MACE-MPA-0 (machine-learned potential) predicts that Au₃AgZn₄ in #166 (under an applied pressure of 20 GPa) has a lowest ω_opt(Γ) (< 0 if imaginary) of 60.45 cm-1.
r2SCAN with HSE06 band edges gives a silicon-on-nitrogen antisite defect (Si_N) in SrSi₇N₁₀ in #7 (2a site (0.2, 0.16, 0.33), most favorable growth conditions for the defect) (remark: further charges may be stable) a formation energy (EF = Eg/2) of 3.25 eV.
r2SCAN shifted to the HSE06 gap gives Rb2CaBe2S4 in C2/m an optical absorption edge at 1 μm⁻¹ (direct transitions only) of 4.36 eV, a calculated onset energy in excess of the band gap Eg of 0.42 eV, an optical absorption edge at 10 μm⁻¹ (direct transitions only) of 5.09 eV, an α at 589 nm (direct transitions only) of 0.00 per μm and an ideal solar cell efficiency for a 0.5 μm thick absorber with direct absorption only of 0.0 %.
DFT-r2SCAN predicts that TiAg₃Zn₄ in #123 (remark: metallic, and in good metals electrons carry most of the heat) has a Pugh's ratio B/G of 2.67, a longitudinal speed of sound of 4.40 km/s, a shear sound velocity of 2.20 km/s, a Debye sound velocity vD of 2.47 km/s, a Debye temp. of 294 K and a κ_min of 0.79 W m⁻¹ K⁻¹.
SevenNet-0+D3(BJ) (machine-learned potential) gives Ti₂S₄Br₃Cl in #1 (lattice parameters set to Hf₂S₄Br₃Cl values) a lowest ω_opt(Γ) (< 0 if imaginary) of 43.54 cm-1.
r2SCAN+U predicts that Ce₃(BO₃)₂Cl₃ in #176 has a Pugh's ratio B/G of 2.54, a longitudinal speed of sound of 4.52 km/s, a shear sound velocity of 2.30 km/s, a Debye sound velocity vD of 2.57 km/s, a Debye temp. of 308 K and a κ_min of 0.82 W m⁻¹ K⁻¹.
DFT-r2SCAN gives RbO₂Cl in #63 a static εr of 5.5.
DFT-r2SCAN predicts that La₂LuS₃ in #164 has a Re(ε) at 633 nm of -4.2 and an imaginary dielectric function ε2(633 nm) of 2.7.